## C10H8ClN3O4 (P21)
r2SCAN+rVV10 results
m*_DOS (electrons): 10 m0
NC (300 K): 8.4e+20 cm^-3
E_CB2 − E_CB1: 0.00 eV
effective hole mass: 12 m0
density of states effective mass of holes: 9.4 m0
Nv at room temperature: 7.2e+20 cm^-3

## CSi11 (P3m1), B incorporated on the C sublattice (BC), 1 in 4
r2SCAN results
substitution energy: -1.03 eV

## Pt2Sn3Y3 (P-62m)
r2SCAN results
free-carrier plasma frequency: 4.55 eV
r.m.s. Fermi speed: 6.75 ×10⁵ m/s
product of resistivity and mean free path: 16.5 ×10⁻¹⁶ Ω m²
smallest intraband plasma frequency: 3.57 eV
largest principal value of ωp: 6.05 eV
product of resistivity and electron mean free path along the most favourable axis: 9.96 ×10⁻¹⁶ Ω m²

## AsRuTa (F-43m), interstitial H atom (H_i), in the growth that favours it most
r2SCAN with HSE06 band edges results
defect formation enthalpy with the Fermi energy at midgap: 1.61 eV

## Cu2Zn0.75Fe0.25GeSe4 (I-42m), random alloy
r2SCAN results
heat of formation: -0.41 eV per atom

## ordered Mg0.75Hg0.25Te (P-43m), Li incorporated on the Hg sublattice (LiHg), in the growth that favours it most
r2SCAN+rVV10 with HSE06 band edges results
remark: further charges may be stable
formation energy (charge +1, Fermi level at VBM): 1.35 eV
formation energy (charge 0, Fermi level at VBM): 1.05 eV
formation energy (charge -1, Fermi level at VBM): 1.40 eV

## ScPuCl6 (C2/m)
r2SCAN+rVV10 results
hole eff. mass (12° from [101]): 35 m0

## CaRh2PdB (P4/mmm)
r2SCAN results
color coordinate L*: 80
CIELAB a*: 1
b* coordinate in CIELAB colour space: -3
C* value in CIELAB color space: 3

## In2S2Se (I41md)
HSE06 results
lattice constant a: 7.430 Å
cell parameter along the c axis: 11.49 Å

## Al3NiY10 (P63/mmc), (20-21) surface plane
r2SCAN results
γ_surf: 1.12 J/m^2

## Ca4YbO(BO3)3 (Cm)
HSE06 results
calculated minimum direct energy gap: 4.77 eV

## In2Te6Y3 (C2/m)
r2SCAN+rVV10 results
minimum yttrium–tellurium bond distance d_min: 3.06 Å
minimum indium–tellurium bond distance d_min: 3.21 Å

## Zn3In2N4 (C2221)
r2SCAN results
magnetic moment per atom: 0.00 μ_B/atom

## Al3Au4InLa2 (P-4m2)
r2SCAN results
ε″ (interband, 0.5 eV): 63
ε″ (interband, 0.75 eV): 34
ε″ (interband, 1 eV): 25
ε″ (interband, 1.25 eV): 23
ε″ (interband, 1.5 eV): 16
ε″ (interband, 2 eV): 16

## MoO6Sr2Zn (I4/m), Zn on the Sr site (ZnSr), in the growth that favours it most
r2SCAN with HSE06 band edges results
formation energy (charge +3, Fermi level at VBM): -0.74 eV
formation energy (charge +2, Fermi level at VBM): 0.22 eV
formation energy (charge 0, Fermi level at VBM): 2.48 eV
formation energy (charge -2, Fermi level at VBM): 10.09 eV

## skutterudite As3Ir
r2SCAN results
electric field gradient (EFG) Vzz at arsenic nuclei: -14.2 ×10²¹ V/m²
quadrupole asymmetry parameter for arsenic: 0.67
magnitude of CQ(As): 107 MHz
maximum arsenic nuclear quadrupole resonance (NQR) frequency: 57.4 MHz

## In4S8Sb (Cm)
r2SCAN+rVV10 results
electric field gradient (EFG) Vzz at antimony nuclei: -18.7 ×10²¹ V/m²
quadrupole asymmetry parameter for antimony: 0.15
magnitude of CQ(Sb): 246 MHz
maximum antimony nuclear quadrupole resonance (NQR) frequency: 73.4 MHz

## AlNiS2 (I212121), double counting: fixed, bands: pbesol, kelvin: 600
PBEsol+DMFT at 600 K with no U on the anions and a fixed double counting, paramagnetic results
energy gap from paramagnetic DMFT: 1.1 eV
largest screened local moment along one axis from paramagnetic DMFT: 0.90 μ_B
maximum DMFT instantaneous local moment √⟨m_z²⟩: 1.03 μ_B

## SbScSr (I4/mmm)
r2SCAN+rVV10 results
DOS at the Fermi level (SOC included): 0.65 per eV per atom

## C14H12F2MnO6 (P21/c)
r2SCAN+rVV10 results
calculated single-layer band gap: 2.26 eV
calculated lowest spin-allowed direct gap of the isolated layer: 2.28 eV

## ordered Sr0.5Ca0.5Sn2 (F-43m)
r2SCAN results
free-carrier plasma frequency: 3.12 eV
r.m.s. Fermi speed: 7.28 ×10⁵ m/s
product of resistivity and mean free path: 41.0 ×10⁻¹⁶ Ω m²

## C18H42N4O4 (P-1)
r2SCAN+rVV10 results
m*_DOS (electrons): 4.2 m0
NC (300 K): 2.2e+20 cm^-3
E_CB2 − E_CB1: 0.16 eV
effective hole mass: 44 m0
density of states effective mass of holes: 18 m0
Nv at room temperature: 1.9e+21 cm^-3

## orthorhombic perovskite O3PbZr (Pbam)
G0W0 with spin-orbit coupling results
calculated bandgap: 3.92 eV

## germanium-antimony-selenium glass (6 at.% Ge, 34 at.% Sb and 60 at.% Se)
r2SCAN+rVV10 results
remark: a learned potential made the glass; this method failed its lab check; its conductivities tend to be low
Allen-Feldman thermal conductivity at 100 K: 0.147 W/(m·K)
Allen-Feldman thermal conductivity at 150 K: 0.157 W/(m·K)
Allen-Feldman thermal conductivity at 200 K: 0.161 W/(m·K)
Allen-Feldman thermal conductivity at 250 K: 0.163 W/(m·K)
Allen-Feldman thermal conductivity at 400 K: 0.165 W/(m·K)
Allen-Feldman thermal conductivity at 500 K: 0.166 W/(m·K)

## B4NiO7 (F-43m), (311) surface plane
r2SCAN+U results
remark: may be polar
γ_surf: 1.16 J/m^2

## monolayer InSe on 1T-TaSe2
r2SCAN+rVV10 with HSE06 band edges results
remark: this method failed a lab check: a barrier's change between two contacts, against spectra
Schottky barrier Φn: 0.76 eV
Schottky barrier Φp: 1.652 eV

## HfPtSe8Sn2 (Cm), two-dimensional (2D) nanosheet, 1 layer
PET-OMAD-S+D3(BJ) (machine-learned potential) results
energy of cleavage: 0.62 J/m^2

## Ag2CuPS4 (I-4), (101) surface plane, half a plane of Ag termination above S
r2SCAN results
mean surface energy γ: 0.30 J/m^2
mean tensile surface stress τ (in-plane average): -0.4 N/m

## C24H36F3NO2 (P1)
r2SCAN+rVV10 results
energy above hull (E_hull): 149 meV atom⁻¹
cohesive energy: 4.55 eV per atom
ρ: 1.32 g/cm³

## cubic antiperovskite Ca3GeO (Pm-3m), N on Ge's site, in the growth that favours it most
r2SCAN with HSE06 band edges results
formation energy (charge +1, Fermi level at VBM): 2.64 eV
formation energy (charge 0, Fermi level at VBM): 2.94 eV
formation energy (charge -1, Fermi level at VBM): 3.72 eV

## C6H15NO8 (P21)
r2SCAN+rVV10 and r2SCAN results
highest figure of merit for piezoelectric energy harvesting: 0.37 GPa

## Ca4Co2N4Sr (P4/ncc)
r2SCAN results
heat of formation: -0.84 eV per atom